First-principles data

Li5Pd4Pt [P4/m] was studied in the Boltzmann equation for a metal (on r2SCAN's electron-phonon coupling, with PBEsol's spin-orbit correction), where its electron MFP at 300 K (r²SCAN, incl. SOC correction if any) equals 21.5 nm, its intrinsic (phonon-limited) resistivity ρe-ph at T = 300 K (r²SCAN plus SOC correction, if any) equals 5.18 μΩ cm, its r2SCAN resistivity of a square wire of width 8 nm at 300 K, including any spin-orbit correction equals 10.5 μΩ cm, its electron Drude lifetime τD at T = 300 K from r2SCAN, with spin–orbit correction if any equals 21.9 fs, its r2SCAN electrical resistivity anisotropy ratio (max/min, including any SOC correction) equals 1.14 and its ρph(300 K) along the best-conducting direction (r2SCAN, SOC-corrected where applicable) equals 4.77 μΩ cm.